First-principles data

According to DFT (r2SCAN), alpha-NbO5P (calculated at 600 K) has a lattice thermal conductivity along the a axis of 5.2 W/m-K, a lattice thermal conductivity κl in the b direction of 5.2 W/m-K and a κL along c of 3.7 W/m-K.